DFT results

We ran DFT-r2SCAN on a (001)-oriented surface of GdY15O24 (C2) (YO3-terminated, with 2 Y beneath, from the bulk band edges) and found that its surface ionization energy is 5.04 eV.